DFT results

Calculations on monoclinic Hg2SCN (C2/m) with r²SCAN+D4 yield a M_tot of 0.00 μB per formula unit. Calculations on Co3Si (I4/mmm) with PBEsol+SOC (remark: another spin order may be lower) yield a M_tot of 2.58 μB per formula unit. With BEEF-vdW, we obtain for rhombohedral LaYGeI2 (R3m) a M_tot of 0.00 μB per formula unit. Calculations on cubic Laves phase HfCo2 with vdW-DF3-opt2 yield a M_tot of 0.56 μB per formula unit.